DFT results

compound; space group; case; method; result
PaCu₂In; #225; -; GGA-PBEsol; "phonon-limited electrical resistivity at 300 K in the lowest-resistivity direction 14.41 micro-ohm cm; ρ_max/ρ_min over crystal directions 1.00; ρ_ph(77 K) from Ziman's resistivity formula 2.93 micro-ohm cm; phonon-limited temperature coefficient of resistivity α (300 K) 0.346 % per K; electron mean free time in the Drude model at 300 K 20.0 fs; PBEsol plasma energy 4.12 eV"
Nb₃TcSi₈; #21; spin-orbit: if heavy; r2SCAN meta-GGA; "phonon-limited electrical resistivity at 300 K in the lowest-resistivity direction 135.62 micro-ohm cm; ρ_max/ρ_min over crystal directions 1.02; r2SCAN Ziman electron-phonon resistivity at 77 K, SOC-corrected where applicable 15.54 micro-ohm cm; r2SCAN phonon-limited temperature coefficient of resistivity α at 300 K with any correction for spin-orbit coupling 0.390 % per K; Drude relaxation time at 300 K (r2SCAN, with any spin-orbit correction) 9.1 fs; plasma frequency (r2SCAN, with any SOC correction) 1.98 eV"
Ge₂Se₃; #164; -; GGA-PBEsol; "phonon-limited electrical resistivity at 300 K in the lowest-resistivity direction 40.43 micro-ohm cm; ρ_max/ρ_min over crystal directions 1.17; ρ_ph(77 K) from Ziman's resistivity formula 8.37 micro-ohm cm; phonon-limited temperature coefficient of resistivity α (300 K) 0.348 % per K; electron mean free time in the Drude model at 300 K 5.6 fs; PBEsol plasma energy 4.51 eV"